Computed values

Formula	Symmetry	Method	Result
Fr5IBr4	Immm	r²SCAN+rVV10	nearest-neighbour bond length d(Fr–Br) 3.67 Å; nearest-neighbour bond length d(Fr–I) 3.74 Å
Mn2 S4 Zn1	Fd-3m	DFT-r2SCAN	nearest-neighbour bond length d(Zn–S) 2.33 Å; nearest-neighbour bond length d(Mn–S) 2.45 Å
C8H8Cu3Na2O16	P-1	r²SCAN+U+rVV10	nearest-neighbour bond length d(H–C) 1.10 Å; nearest-neighbour bond length d(C–O) 1.24 Å; nearest-neighbour bond length d(Cu–O) 1.94 Å; nearest-neighbour bond length d(Na–O) 2.29 Å
Ti8FeSi2	Immm	DFT-r2SCAN	nearest-neighbour bond length d(Ti–Fe) 2.36 Å; nearest-neighbour bond length d(Ti–Si) 2.70 Å; shortest Ti–Ti bond length 2.75 Å
Ga2 Rh1 V1	Fm-3m	DFT-r2SCAN	nearest-neighbour bond length d(Rh–Ga) 2.63 Å; nearest-neighbour bond length d(V–Ga) 2.63 Å
ScPd4Sn	C2/m	DFT-r2SCAN	nearest-neighbour bond length d(Pd–Sn) 2.76 Å; nearest-neighbour bond length d(Sc–Pd) 2.76 Å
Cs1 Er1 I6 Li2	R-3	r²SCAN+rVV10	nearest-neighbour bond length d(Li–I) 2.97 Å; nearest-neighbour bond length d(Er–I) 2.99 Å; nearest-neighbour bond length d(Cs–I) 3.81 Å
TiWCo4	F-43m	DFT-r2SCAN	shortest Co–Co bond length 2.35 Å; nearest-neighbour bond length d(Ti–Co) 2.76 Å; nearest-neighbour bond length d(W–Co) 2.76 Å
ScTaP2	R3m	DFT-r2SCAN	nearest-neighbour bond length d(Ta–P) 2.51 Å; nearest-neighbour bond length d(Sc–P) 2.57 Å
Mg2 Ru1 Y3	Cmmm	DFT-r2SCAN	nearest-neighbour bond length d(Y–Ru) 2.96 Å; nearest-neighbour bond length d(Y–Mg) 3.06 Å
trigonal Rb2GeF6	-	DFT-r2SCAN	nearest-neighbour bond length d(Ge–F) 1.81 Å; nearest-neighbour bond length d(Rb–F) 2.95 Å
GaTe	C2/m	r²SCAN+rVV10	shortest Ga–Ga bond length 2.42 Å; nearest-neighbour bond length d(Ga–Te) 2.68 Å
Ag6 La2 Y1	P6/mmm	DFT-r2SCAN	shortest Ag–Ag bond length 2.73 Å; nearest-neighbour bond length d(Y–Ag) 3.27 Å; nearest-neighbour bond length d(La–Ag) 3.31 Å
Hf3GaN	Cmcm	DFT-r2SCAN	nearest-neighbour bond length d(Hf–N) 2.25 Å; nearest-neighbour bond length d(Hf–Ga) 2.77 Å
Bi1 Se5 Sn4	I4	r²SCAN+rVV10	nearest-neighbour bond length d(Sn–Se) 2.85 Å; nearest-neighbour bond length d(Bi–Se) 2.98 Å
Al2 H2 K2 O3	C2/m	DFT-r2SCAN	nearest-neighbour bond length d(Al–H) 1.65 Å; nearest-neighbour bond length d(Al–O) 1.74 Å; nearest-neighbour bond length d(K–O) 2.68 Å; nearest-neighbour bond length d(K–H) 2.71 Å